Task: estimate the r2SCAN result for the (100) surface of double perovskite Sr2IrCuO6 (5.3-Å-thick slab) (remark: not the ground state).
Answer: largest spin moment on one atom 0.450 μB